Simulation summary

Q: What does HISS give for HfIrCoIn (Imm2)?
A: The net magnetic moment is 0.3 μB/atom.